Calculated properties

Compound	Space group	System	Method	Result
Cu4TiTe4	I-42m, tetragonal	-	r2SCAN	conduction-band effective mass 1.00 mₑ
PAt3O4	R3, rhombohedral	-	r2SCAN+rVV10	E_form -0.94 eV per atom
Li5NbO5	C2/m, monoclinic	n-type carriers	HSE06 with spin–orbit coupling	Seebeck coefficient (1e+18 cm⁻³ doping, 900 K) -777 μV K⁻¹; Seebeck coefficient (1e+19 cm⁻³ doping, 900 K) -579 μV K⁻¹; Seebeck coefficient (1e+20 cm⁻³ doping, 900 K) -382 μV K⁻¹; Seebeck coefficient (1e+21 cm⁻³ doping, 900 K) -194 μV K⁻¹
TiNbZn	Fmm2, orthorhombic	-	r2SCAN	average net Bader charge per Ti atom 0.85 e; average net Bader charge per Nb atom -0.12 e; average net Bader charge per Zn atom -0.73 e